## La2Zr2O7 pyrochlore, electron carriers
HSE06 with spin–orbit coupling results
peak τ-scaled power factor σS²/τ at 300 K: 3.4 ×10¹⁰ W/(m K² s)
peak τ-scaled power factor σS²/τ at 600 K: 7.9 ×10¹⁰ W/(m K² s)
peak τ-scaled power factor σS²/τ at 900 K: 11 ×10¹⁰ W/(m K² s)

## Sc2MgAl5 (space group Amm2)
r²SCAN results
interband part of Im ε(ω) at a photon energy of 0.5 eV: 36
interband part of Im ε(ω) at a photon energy of 0.75 eV: 50
interband part of Im ε(ω) at a photon energy of 1 eV: 40
interband part of Im ε(ω) at a photon energy of 1.25 eV: 30
interband part of Im ε(ω) at a photon energy of 1.5 eV: 28
interband part of Im ε(ω) at a photon energy of 2 eV: 28

## antiperovskite La3AlN (space group Pm-3m)
GGA-PBEsol results
heat of formation: -0.79 eV/atom

## Mo(110) (Im-3m)/MgCN2(01-12) (R-3m)
r2SCAN+rVV10 results
minimum distance across the interface d_min: 2.14 Å
dipole potential step across the interface: 1.78 eV